cristobalite-like boron orthophosphate
functional: DFT-r2SCAN
mean on site force constant (B): 498 N/m
mean on site force constant (P): 1085 N/m
mean on site force constant (O): 453 N/m

trigonal Si$_3$N$_4$ (10-10)/orthorhombic LaGaO$_3$ (100)
functional: r2SCAN+rVV10
work of separation: 3.57 J/m²
shortest distance across: 1.65 Å
interface dipole: 3.20 eV

trigonal Sn$_2$Sb$_2$Te$_5$ (space group P-3m1)
functional: r2SCAN+rVV10
mean Bader basin volume (Sn): 26.5 Å³
mean Bader basin volume (Sb): 26.4 Å³
mean Bader basin volume (Te): 37.5 Å³

W3Al (space group P4/mmm)
functional: DFT (LDA)
remark: doubtful: it includes the strain energy of another functional's geometry
formation energy: 0.16 eV per atom

Y10Ga3Sb3 (space group P-62m)
functional: DFT-r2SCAN
plasma frequency: 1.49 eV
rms Fermi velocity: 2.27 ×10⁵ m/s
resistivity times mean free path: 55.0 ×10⁻¹⁶ Ω m²
lowest plasma frequency: 1.20 eV
highest plasma frequency: 1.61 eV
resistivity times mean free path along best axis: 49.5 ×10⁻¹⁶ Ω m²

orthorhombic Ni$_5$Cu (space group Cmmm)
functional: DFT-r2SCAN
magnetic moment: 0.55 μB per atom

orthorhombic Li$_2$GeSe$_3$ (space group Amm2)
functional: DFT-HSE06
calculated least direct gap: 1.53 eV
calculated band gap with spin-orbit coupling: 1.46 eV

SiO₂(100) [P4₁2₁2]/Ag₂BaSnSe₄(001) interface, coincidence cell 2
functional: r2SCAN+rVV10
shortest distance across: 2.24 Å

hexagonal InHBr$_2$ (space group P6$_3$/mmc)
functional: HSE06+D3
volume: 21.4 Å³ per atom

monoclinic ordered Zn$_{0.5}$Cd$_{0.5}$SnPAs (space group C2)
functional: DFT-PBEsol
transverse speed of sound in a polycrystal: 2.430 km/s
elastic Debye temperature: 276.1 K

rhombohedral Sc$_4$Au$_3$Sn (space group R-3m), (10-10) slab, 4.2 Å film
functional: DFT-r2SCAN
density of states within about 0.2 eV of the Fermi level: 1.017 states/eV per atom

monoclinic Ag$_6$Ge$_2$O$_7$ (space group P2$_1$)
functional: r2SCAN + spin-orbit coupling
r2SCAN gap with the coupling: 0.26 eV